Calculated properties

- HfO2 glass, K in an interstitial position, mean over sites: r²SCAN (remark: the same calculation in HSE06 failed its lab check; a learned potential made the glass) transition level above valence band (+1/0) 3.99 eV
- strontium disulfide (SrS2) in I4/mcm, P dopant on a S site: DD-RSH-CAM (remark: further charges may be stable) transition level above valence band (+1/0) 0.34 eV, transition level below conduction band (+1/0) 2.66 eV, transition level above valence band (0/-1) 0.97 eV, transition level below conduction band (0/-1) 2.03 eV
- aluminum vanadate (AlVO4) in C2/m, interstitial O: HSE06 transition level above valence band (+2/+1) 1.06 eV, transition level below conduction band (+2/+1) 2.81 eV, transition level above valence band (+1/0) 1.75 eV, transition level below conduction band (+1/0) 2.12 eV, transition level above valence band (0/-2) 2.26 eV, transition level below conduction band (0/-2) 1.61 eV
- palladium iodate (Pd(IO3)2) in Pbca, Cl dopant on an O site, site 8c at 0.12 0.68 0.61: HSE06 transition level above valence band (+1/0) 1.63 eV, transition level below conduction band (+1/0) 1.22 eV, transition level above valence band (0/-1) 1.81 eV, transition level below conduction band (0/-1) 1.04 eV
- MgSnAsP in I212121, Sn vacancy: r2SCAN+rVV10 with HSE06 band edges (remark: further charges may be stable) transition level above valence band (+2/+1) 0.22 eV, transition level below conduction band (+2/+1) 1.49 eV, transition level above valence band (+1/0) 0.34 eV, transition level below conduction band (+1/0) 1.37 eV
- BiCuO2 in P21/m, Cu on Bi's site: r2SCAN+rVV10 with HSE06 band edges (remark: further charges may be stable) transition level above valence band (-1/-2) 1.73 eV, transition level below conduction band (-1/-2) 0.10 eV
- Cd2GeSiAs4 in I-4, P dopant on a Si site: HSE06 transition level above valence band (+1/0) 1.01 eV, transition level below conduction band (+1/0) 0.00 eV
- amorphous ZrO2, V on Zr's site, mean over sites: HSE06 (remark: this method failed its lab check; a learned potential made the glass) transition level above valence band (+1/0) 1.82 eV, transition level below conduction band (+1/0) 3.39 eV, transition level above valence band (0/-1) 2.72 eV, transition level below conduction band (0/-1) 2.49 eV, transition level above valence band (-1/-2) 4.28 eV, transition level below conduction band (-1/-2) 0.93 eV
- AgP15 in P-1, C on P's site, site 2i at 0.12 0.65 0.64: r2SCAN+rVV10 with HSE06 band edges transition level above valence band (0/-1) 0.60 eV, transition level below conduction band (0/-1) 1.04 eV
- Cu2Ga2Te3S in C2, Si dopant on a Ga site: HSE06 (remark: further charges may be stable) transition level above valence band (+1/-1) 1.30 eV, transition level below conduction band (+1/-1) 0.18 eV
- CuScSb2S5 in Cmc2_1, Co dopant on a Sc site: r2SCAN+rVV10 with HSE06 band edges transition level above valence band (+1/0) 0.28 eV, transition level below conduction band (+1/0) 1.30 eV, transition level above valence band (0/-1) 0.66 eV, transition level below conduction band (0/-1) 0.91 eV, transition level above valence band (-1/-2) 1.53 eV, transition level below conduction band (-1/-2) 0.05 eV
- rocksalt magnesium sulfide, P dopant on a S site: DD-RSH-CAM (remark: further charges may be stable) transition level above valence band (+3/+1) 1.18 eV, transition level below conduction band (+3/+1) 3.27 eV, transition level above valence band (+1/0) 1.30 eV, transition level below conduction band (+1/0) 3.15 eV, transition level above valence band (0/-1) 1.66 eV, transition level below conduction band (0/-1) 2.79 eV
- CdIn2GeAs4 in I-42m, antisite Ge on the In sublattice: HSE06 transition level above valence band (+1/0) 0.47 eV, transition level below conduction band (+1/0) 0.00 eV
- Al4SnO7 in Pmn2_1, antisite Sn on the Al sublattice, site 4b at 0.24 0.67 0.01: HSE06 transition level above valence band (+1/-1) 2.67 eV, transition level below conduction band (+1/-1) 2.00 eV
- Al3NO3 glass, interstitial N, mean over sites: HSE06 (remark: this method failed its lab check in oxides; a learned potential made the glass) transition level above valence band (-1/-3) 3.02 eV, transition level below conduction band (-1/-3) 1.55 eV, transition level above valence band (0/-3) 2.78 eV, transition level below conduction band (0/-3) 1.79 eV
- SiSe2 in I-42d, O on Se's site: r2SCAN+rVV10 with HSE06 band edges transition level above valence band (0/-2) 3.06 eV, transition level below conduction band (0/-2) 0.21 eV
- LaTa3O9 in Pnma, antisite Ta on the La sublattice: r2SCAN with HSE06 band edges (remark: further charges may be stable) transition level above valence band (+2/+1) 3.39 eV, transition level below conduction band (+2/+1) 0.91 eV, transition level above valence band (+1/-4) 4.08 eV
- Ba7Zr(BO3)6 in R-3, K dopant on a Ba site, site 18f at 0.04 0.47 0.31: DD-RSH-CAM (remark: further charges may be stable) transition level above valence band (0/-1) 2.19 eV, transition level below conduction band (0/-1) 5.64 eV
- Zn5Te4S in Imm2, Li dopant on a Zn site, site 2a at 0 0 0: DD-RSH-CAM transition level above valence band (0/-1) 0.05 eV, transition level below conduction band (0/-1) 2.31 eV
- bixbyite indium oxide, W–vacancy complex (W_{In}–V_{In}): HSE06 (remark: the host may rearrange around W_In–v_In(+3)) transition level above valence band (+3/0) 1.22 eV, transition level below conduction band (+3/0) 1.38 eV
- IGZO (InGaZnO4) in P2/m, Li–F complex (Li_{Zn}–F_{i}), an ordered alloy: PBE0 (remark: Li_Zn–F_i(+2) can rearrange into a lower defect; Li_Zn–F_i can rearrange into a lower defect) transition level above valence band (+2/+1) 0.46 eV
- amorphous AlN, Mo on Al's site, mean over sites: HSE06 (remark: this method failed its lab check in oxides; a learned potential made the glass) transition level above valence band (0/-1) 2.79 eV, transition level below conduction band (0/-1) 0.73 eV
- high-temperature barium germanate, Sb dopant on a Ge site: HSE06 transition level above valence band (+1/0) 3.67 eV, transition level below conduction band (+1/0) 1.82 eV, transition level above valence band (0/-1) 3.84 eV, transition level below conduction band (0/-1) 1.65 eV
- zinc-blende GaP in F-43m, O on P's site next to Zn on Ga's site: r²SCAN transition level above valence band (0/-2) 1.65 eV